Calculated properties

Formula	Space group	Functional	Real part of the dielectric function at 633 nm	Imaginary part of the dielectric constant at a wavelength of 633 nm
HfScY2P4	P2/m	r²SCAN	9.2	8.1